Simulation summary

## CuGa₃As₂Te₂ in C2
DFT-r2SCAN results
cell volume V (16 atoms): 401.4 Å³